HSE06 gives Ba₂Fe₆O₁₁ (Pnnm, orthorhombic) a highest Fe on-site moment magnitude within atom-centered spheres of 4.04 μ_B and a highest O on-site moment magnitude within atom-centered spheres of 0.14 μ_B.